Simulation summary

According to r²SCAN, Sc2Rh3Zn [P-3m1, no. 164] has a cell volume (Z = 1) of 91.74 Å³ and a volume per atom of 15.29 Å³.
According to r2SCAN+rVV10, RbThAgPo3 [Cmcm, no. 63] has a volume of the unit cell (24 atoms) of 886.3 Å³.
At the BEEF-vdW level, beta-MoNi4 shows a unit cell volume (10 atoms) of 118.4 Å³.
According to GGA-PBEsol, HfTe [I4_1md, no. 109] has a conventional cell volume of 181.9 Å³ and a number of atoms in the cell of 8.
According to r²SCAN, SmNiBC [P4/nmm, no. 129] has a volume of the conventional unit cell (8 atoms) of 101.2 Å³ and a volume per atom of 12.65 Å³.
According to r2SCAN-L, Hf2Mo2CN3 [P4/mmm] has a unit cell volume of 88.13 Å³ and a number of formula units Z of 1.
According to MACE-MPA-0 (machine-learned potential), SnGe3O8 [Immm, no. 71] has a conventional cell volume of 250.8 Å³ and a number of formula units Z of 2.
At the GGA-PBE level, KZnBi [P6_3/mmc, no. 194] shows a unit-cell volume of 210.7 Å³ and a number of formula units Z of 2.